DFT results

Compound  Symmetry  Theory  Result
monoclinic CsPuGeSe3  P2_1/m  r2SCAN+rVV10  effective density of states in the valence band at 300 K 3.3e+20 cm^-3; energy separation to the next valence band of the same spin 0.00 eV; energy separation between the spin-up and spin-down valence-band maxima 0.71 eV
orthorhombic K3EuGe3O8(OH)2  Pnma  DFT (r2SCAN)  effective density of states in the valence band at 300 K 6.6e+20 cm^-3; energy separation to the next valence band of the same spin 0.00 eV; energy separation between the spin-up and spin-down valence-band maxima 0.87 eV
TlCaVBr6  C2/c  r2SCAN+U+rVV10  effective density of states in the valence band at 300 K 1.5e+19 cm^-3; energy separation to the next valence band of the same spin 0.27 eV; energy separation between the spin-up and spin-down valence-band maxima 0.00 eV
monoclinic Cs3ReCl2F6  C2/m  DFT (r2SCAN)  effective density of states in the valence band at 300 K 9.6e+20 cm^-3; energy separation to the next valence band of the same spin 0.00 eV; energy separation between the spin-up and spin-down valence-band maxima 1.00 eV
monoclinic CaLaMnFeO6  Pc  r2SCAN+U  effective density of states in the valence band at 300 K 6.1e+19 cm^-3; energy separation to the next valence band of the same spin 0.00 eV; energy separation between the spin-up and spin-down valence-band maxima 0.60 eV
orthorhombic TlCaVF6  Imma  r2SCAN+U  effective density of states in the valence band at 300 K 3.6e+20 cm^-3; energy separation to the next valence band of the same spin 0.10 eV; energy separation between the spin-up and spin-down valence-band maxima 2.20 eV
rhombohedral ZnMoF6  R-3  r2SCAN+U  effective density of states in the valence band at 300 K 1.4e+21 cm^-3; energy separation to the next valence band of the same spin 0.00 eV; energy separation between the spin-up and spin-down valence-band maxima 2.17 eV
tetragonal Sm2Mo2O7  I4_1/a  r2SCAN+U  effective density of states in the valence band at 300 K 1.8e+20 cm^-3; energy separation to the next valence band of the same spin 0.04 eV; energy separation between the spin-up and spin-down valence-band maxima 2.06 eV
orthorhombic NiWO(PO4)2  Pnma  r2SCAN+U  effective density of states in the valence band at 300 K 2.1e+20 cm^-3; energy separation to the next valence band of the same spin 0.00 eV; energy separation between the spin-up and spin-down valence-band maxima 0.18 eV
tetragonal CoMnGaO4  P4_122  r2SCAN+U  effective density of states in the valence band at 300 K 1.6e+20 cm^-3; energy separation to the next valence band of the same spin 0.22 eV; energy separation between the spin-up and spin-down valence-band maxima 1.49 eV
AgCu(SO4)2  R-3  DFT (r2SCAN)  effective density of states in the valence band at 300 K 4.9e+20 cm^-3; energy separation to the next valence band of the same spin 0.00 eV; energy separation between the spin-up and spin-down valence-band maxima 0.06 eV
NaCeScCl6  C2/c  r2SCAN+U  effective density of states in the valence band at 300 K 3.2e+20 cm^-3; energy separation to the next valence band of the same spin 0.00 eV